Simulation summary

TeS2 (space group R-3m) by LDA (remark: doubtful: it includes the strain energy of another functional's geometry) → total-energy difference E − E_C2 -55.55 meV atom⁻¹